We ran r2SCAN+rVV10 on MgF2(100) on Nb(100) (remark: an idealized interface; this method failed its lab check) and found that its relaxed-ion interfacial 1/C is -3.1 m²/F and its relaxed-ion EOT penalty is -1.1 angstrom.